First-principles data

Compound & Symmetry & Method & Result \\
\hline
PtFe4V & F-43m & DFT-r2SCAN & interband ε2 (3 eV) 18; interband ε2 (5 eV) 8.1 \\
Sc4SiN3 & P6_3/mmc & DFT-r2SCAN & interband ε2 (3 eV) 6.3; interband ε2 (5 eV) 6.0 \\
FeMnTiSi & F-43m & DFT-r2SCAN & interband ε2 (3 eV) 25; interband ε2 (5 eV) 12 \\
Au3Cu4Pt & I4/mmm & DFT-r2SCAN & interband ε2 (3 eV) 8.7; interband ε2 (5 eV) 5.3 \\
Hf2Mg2Sc3 & Cmmm & DFT-r2SCAN & interband ε2 (3 eV) 13; interband ε2 (5 eV) 6.3 \\
HfZrCu2Si4 & P4mm & DFT-r2SCAN & interband ε2 (3 eV) 15; interband ε2 (5 eV) 13 \\
Ga2Ba & Imma & DFT-r2SCAN & interband ε2 (0.5 eV) 28; interband ε2 (0.75 eV) 22; interband ε2 (1 eV) 18; interband ε2 (1.25 eV) 24; interband ε2 (1.5 eV) 33; interband ε2 (2 eV) 31 \\
Mo4Nb4Ta3 & C2/m & DFT-r2SCAN & interband ε2 (3 eV) 19; interband ε2 (5 eV) 20 \\
Pt5Ga & Cmmm & DFT-r2SCAN & interband ε2 (0.5 eV) 90; interband ε2 (0.75 eV) 74; interband ε2 (1 eV) 47; interband ε2 (1.25 eV) 40; interband ε2 (1.5 eV) 37; interband ε2 (2 eV) 31 \\
BiNi2Ho5 & I4/mcm & DFT-r2SCAN & interband ε2 (3 eV) 11; interband ε2 (5 eV) 7.4 \\
IrNi2Te6 & C2/m & r2SCAN+rVV10 & interband ε2 (3 eV) 9.8; interband ε2 (5 eV) 6.6 \\
InNiNd & P-62m & DFT-r2SCAN & interband ε2 (3 eV) 13; interband ε2 (5 eV) 6.0 \\
ordered La3AsTe1.5S0.5 & C2/m & r2SCAN+rVV10 & interband ε2 (3 eV) 5.4; interband ε2 (5 eV) 8.3 \\
Pd2Mg3Ba & Cmcm & DFT-r2SCAN & interband ε2 (0.5 eV) 116; interband ε2 (0.75 eV) 59; interband ε2 (1 eV) 33; interband ε2 (1.25 eV) 25; interband ε2 (1.5 eV) 19; interband ε2 (2 eV) 8.5 \\
ruthenium monosilicide & Pnma & DFT-r2SCAN & interband ε2 (0.5 eV) 20; interband ε2 (0.75 eV) 16; interband ε2 (1 eV) 14; interband ε2 (1.25 eV) 14; interband ε2 (1.5 eV) 17; interband ε2 (2 eV) 16 \\
Fe3LaSi2 & P6_3/mmc & DFT-r2SCAN & interband ε2 (3 eV) 10; interband ε2 (5 eV) 7.2 \\
Y2MgNi2 & Immm & DFT-r2SCAN & interband ε2 (3 eV) 13; interband ε2 (5 eV) 4.2 \\
Sn8Mg4Ba & I4/mmm & DFT-r2SCAN & interband ε2 (0.5 eV) 152; interband ε2 (0.75 eV) 79; interband ε2 (1 eV) 56; interband ε2 (1.25 eV) 49; interband ε2 (1.5 eV) 37; interband ε2 (2 eV) 25 \\
In3Pd12Ta & P4/mmm & DFT-r2SCAN & interband ε2 (3 eV) 15; interband ε2 (5 eV) 5.8 \\
Ga5PtRu4 & P4/mmm & DFT-r2SCAN & interband ε2 (3 eV) 12; interband ε2 (5 eV) 6.3 \\
FeTa3B7 & Cmcm & DFT-r2SCAN & interband ε2 (3 eV) 15; interband ε2 (5 eV) 9.8 \\
Pt7TaSr2P3 & I-4m2 & DFT-r2SCAN & interband ε2 (0.5 eV) 40; interband ε2 (0.75 eV) 28; interband ε2 (1 eV) 26; interband ε2 (1.25 eV) 20; interband ε2 (1.5 eV) 23; interband ε2 (2 eV) 18 \\
Al12Au7Y2 & P-3 & DFT-r2SCAN & interband ε2 (0.5 eV) 63; interband ε2 (0.75 eV) 43; interband ε2 (1 eV) 39; interband ε2 (1.25 eV) 31; interband ε2 (1.5 eV) 32; interband ε2 (2 eV) 25 \\
AuCu3Ge & Cmcm & DFT-r2SCAN & interband ε2 (0.5 eV) 35; interband ε2 (0.75 eV) 30; interband ε2 (1 eV) 41; interband ε2 (1.25 eV) 35; interband ε2 (1.5 eV) 29; interband ε2 (2 eV) 13 \\
copper dialuminide & I4/mmm & DFT-r2SCAN & interband ε2 (0.5 eV) 123; interband ε2 (0.75 eV) 58; interband ε2 (1 eV) 30; interband ε2 (1.25 eV) 16; interband ε2 (1.5 eV) 12; interband ε2 (2 eV) 12 \\
PdRh2CoLa6 & R3 & DFT-r2SCAN & interband ε2 (0.5 eV) 57; interband ε2 (0.75 eV) 38; interband ε2 (1 eV) 36; interband ε2 (1.25 eV) 29; interband ε2 (1.5 eV) 25; interband ε2 (2 eV) 18 \\
Zn4AgRh & C2/m & DFT-r2SCAN & interband ε2 (0.5 eV) 50; interband ε2 (0.75 eV) 44; interband ε2 (1 eV) 31; interband ε2 (1.25 eV) 21; interband ε2 (1.5 eV) 17; interband ε2 (2 eV) 13 \\
Ni2ZrSrAs2 & P6_3/mmc & DFT-r2SCAN & interband ε2 (3 eV) 8.7; interband ε2 (5 eV) 7.8 \\
CuPt3Ca2 & P6_3/mmc & DFT-r2SCAN & interband ε2 (3 eV) 12; interband ε2 (5 eV) 4.9 \\
PdAs3 & Im-3 & DFT-r2SCAN & interband ε2 (3 eV) 15; interband ε2 (5 eV) 8.5 \\
In2Au2CuMgY3 & Amm2 & DFT-r2SCAN & interband ε2 (0.5 eV) 35; interband ε2 (0.75 eV) 30; interband ε2 (1 eV) 37; interband ε2 (1.25 eV) 34; interband ε2 (1.5 eV) 26; interband ε2 (2 eV) 17 \\
Rh2MgSc3 & P4/mmm & DFT-r2SCAN & interband ε2 (0.5 eV) 84; interband ε2 (0.75 eV) 44; interband ε2 (1 eV) 25; interband ε2 (1.25 eV) 19; interband ε2 (1.5 eV) 17; interband ε2 (2 eV) 12 \\